With MACE-MPA-0 (machine-learned potential), we obtain for TiCu2Ag [P4mm] a bulk modulus B0 of 106 GPa. Calculations on Mg4Hg2Se2TeS3 [C2] with r²SCAN (remark: without LO-TO splitting) yield a highest-frequency Γ mode without LO–TO splitting of 332 1/cm. With r²SCAN, we obtain for Ag3WO3F3 [R3] an electron Fröhlich coupling constant of 3.78, an electron polaron binding energy of 111 meV, a conduction-band polaron mass of 1.5 m₀, a hole–LO-phonon Fröhlich coupling αh of 10.0 and an average longitudinal optical (LO) phonon energy of 28 meV. With HSE06 + spin-orbit coupling, we obtain for holes in the valence band of YScWO6 [P-31c] a thermopower S with 1e+18 carriers/cm³ at 900 K of 882 μV/K, a thermopower S with 1e+19 carriers/cm³ at 900 K of 683 μV/K, a thermopower S with 1e+20 carriers/cm³ at 900 K of 485 μV/K and a thermopower S with 1e+21 carriers/cm³ at 900 K of 286 μV/K. With r²SCAN, we obtain for MnCoSi2 [P4/mmm] a shear modulus of 127 GPa, a Young's modulus E of 327 GPa, a Poisson's ratio σ of 0.28, a crystallographic density Dx of 6.82 g/cm³, a hydrostatic bulk modulus of 253 GPa and a universal anisotropic index of 0.17. With r2SCAN with HSE06 band edges, we obtain for nitrogen at the oxygen position in AlGeO3 [P-31m] (at the defect's most favorable μ limit) a formation energy (EF = Eg/2) of 3.03 eV. With r²SCAN, we obtain for RhCu3 [Pm-3m] an abs. cross section per particle volume (small sphere in water, 400–700 nm) of 17 μm²/μm³ and an abs. cross section per particle volume (small sphere in water, 700–1350 nm) of 4.3 μm²/μm³. Calculations on hafnium at the lanthanum position in a-O60La20Al20 (site-averaged) with HSE06 (remark: this method missed its lab check; a learned potential made the glass) yield a vertical CTL (0 → +1) vs. VBM of 3.06 eV, a vertical trap depth below the conduction band edge for q = 0 → +1 of 2.21 eV, a vertical CTL (-1 → 0) vs. VBM of 3.22 eV and a vertical trap depth below the conduction band edge for q = -1 → 0 of 2.04 eV.